CsInAl2Cl8 (R-3) by r²SCAN+rVV10 => NN Al–Cl separation 2.14 Å, NN In–Cl separation 3.20 Å, NN Cs–Cl separation 3.55 Å
MgPbZn2Se2S2 (Cm) by DFT-PBEsol => lowest zone-center optical phonon frequency (negative if imaginary) 29.37 cm⁻¹, orientationally averaged electronic relative permittivity ε_r,∞ 8.263, n_∞ (orientational average) 2.874
HfTa3Fe8 (R3m) by DFT-r2SCAN => density of states at the Fermi energy 0.86 per eV per atom
TmCuB5O10 (Ibam), at 600 K by DFT-r2SCAN => lattice contribution to the thermal conductivity parallel to a 1.5 W/(m K), phonon thermal conductivity along b 3.1 W/(m K), lattice thermal conductivity κ_l in the c direction 5.6 W/(m K)